DFT results

Calculations on Al2CuFe3 (space group Amm2) with PBEsol yield a magnetic moment of 5.41 μB/formula unit.

With r2SCAN, we obtain for FeNO (space group I4/mmm) a magnetic moment of 0.00 μB/formula unit.

With r2SCAN, we obtain for Lu5S2Se6 (space group P4332) a magnetic moment of 0.00 μB/formula unit.

Calculations on H5K3O14P4 (space group C2/c) with r2SCAN yield a magnetic moment of 0.00 μB/formula unit.

With r²SCAN+rVV10, we obtain for NaNi2O6Te (space group Ama2) a magnetic moment of 0.00 μB/formula unit.

With r2SCAN, we obtain for MnPbRb2S4 (space group I-42m) (remark: not the ground state) a magnetic moment of 0.00 μB/formula unit.

Calculations on AgBr4 (space group R-3m) with vdW-DF3-opt2 yield a magnetic moment of 0.00 μB/formula unit.

Calculations on VC (space group P-6m2) with LDA yield a magnetic moment of 0.00 μB/formula unit.